Calculated properties

r²SCAN predicts that NaCuAlF6 [P-31c, No. 163] has a hole effective density of states (Nv) at 300 K of 1.7e+21 per cm³, a splitting between the top valence band and the next same-spin band of 0.00 eV and an energy separation between the spin-up and spin-down valence-band maxima of 0.70 eV. r²SCAN gives half-Heusler ErNiSb a largest component of the Pockels tensor of 2.56 pm/V, a (n³r)_max of 173 pm/V, a maximum n³r/ε with ε along the applied field of 8.83 pm/V and a refractive index of 4.074.